* CaGa2As2 (space group P63/mmc), N on As's site, in the growth that favours it most: r2SCAN with HSE06 band edges (remark: further charges may be stable) formation energy with Fermi level in mid gap 1.60 eV
* Cs2KAuF6 (space group Fm-3m): DFT-r2SCAN net magnetic moment 0.0 μB per atom
* CaCuP<sub>2</sub>O<sub>7</sub> (space group P2<sub>1</sub>/c), at 300 K: DFT-r2SCAN median free path (heat carriers) 20 nm, median speed (heat carriers) 3.2 km/s, median lifetime (heat carriers) 5.3 ps
* NiTeO<sub>4</sub> (space group P2<sub>1</sub>/c), at 300 K: r2SCAN+U lattice thermal conductivity 20 W/(m K), isotopically pure lattice thermal conductivity 20 W/(m K), lattice thermal conductivity in 100 nm grains 12 W/(m K), lattice thermal diffusivity 7.1 mm²/s, isochoric heat capacity 2.76 MJ/(m³ K), heat capacity weighted anharmonic linewidth percent of frequency 0.91